Computed values

Dy2 Ge2 Mg1 (110) surface in P4/mbm, terminated by 2 Mg over Dy / r²SCAN / workfunction: 3.72 eV